Compound & Space group & Method & Result \\
\hline
Ni$_{16}$Ge$_{14}$BAs & #6 & DFT-r2SCAN & unit-cell volume (Z = 1) 417.9 Å³ \\
MgZr2O5 & Cmcm & DFT-r2SCAN & unit-cell volume 430.7 Å³; number of atoms in the cell 32; volume per atom 13.46 Å³ \\
Mg2AgAlTe4 & I-42m & DFT-PBEsol & cell volume (16 atoms) 506.0 Å³; volume per atom 31.63 Å³ \\
intermetallic Ta$_2$V$_2$WMn & #99 & DFT-PBEsol & volume of the unit cell (6 atoms) 86.96 Å³ \\
rhodium nickel phosphide (RhNiP) & #129 & DFT (LDA) & unit-cell volume 68.92 Å³; number of atoms in the cell 6 \\
aluminum oxide hydroxide & #31 & DFT-r2SCAN & volume of the conventional unit cell (Z = 2) 56.40 Å³ \\
potassium niobium vanadium oxide (KNbV$_2$O$_8$) & #62 & DFT-r2SCAN & cell volume 727.7 Å³; number of formula units Z 4; volume per atom 15.16 Å³ \\
SnGeO$_3$ & #63 & MACE-MPA-0 (machine-learned potential) & unit cell volume 290.3 Å³; number of formula units Z 4 \\